First-principles data

ZnNa2Br4 (Pnma) | r2SCAN+rVV10 | elastic constant (C11) 23.3 GPa | elastic constant (C12) 13.3 GPa | elastic constant (C13) 13.7 GPa | elastic constant (C22) 23.6 GPa | elastic constant (C23) 14.2 GPa | elastic constant (C33) 38.1 GPa
Zn7Ru9Sb8 (Fm-3m) | DFT (r2SCAN) | elastic constant (C11) 254 GPa | elastic constant (C12) 96.2 GPa | elastic constant (C44) 75.2 GPa